Compound, Space group, Theory, Single-crystal elastic constant C44 [GPa], Single-crystal elastic constant C55 [GPa], Single-crystal elastic constant C66 [GPa], Single-crystal elastic constant C15 [GPa], Single-crystal elastic constant C25 [GPa], Single-crystal elastic constant C35 [GPa]
magnesium tungstate (MgWO4), "P2/c, no. 13", DFT (r2SCAN), 41.8, 42.4, 62.7, 1.1, 0.8, 17.5